Simulation summary

Within DFT-r2SCAN, sulvanite-type Cu3VTe4 (temperature: 600, carriers: electrons, doping: 19) is found to have an AMSET electron mobility along the second-best axis at 600 K of 10 cm²/Vs, a fraction of electron scattering due to polar phonons in the pure crystal at 600 K of 85 %, a Fröhlich scattering rate for electrons in the pristine material at 600 K of 53.4 per ps, an electron mobility at n = 10¹⁹ cm⁻³ and 600 K (AMSET) of 7 cm²/Vs, an electron conductivity σn at 600 K (10¹⁹ electrons/cm³, AMSET) of 11 S/cm and an AMSET-calculated best-axis power factor (PF) at 600 K, maximized over electron concentration of 38.7 μW/(cm K²).

The (211) surface of TaW3 (Fm-3m) was studied in r2SCAN+rVV10, where its surface energy equals 4.05 J m⁻².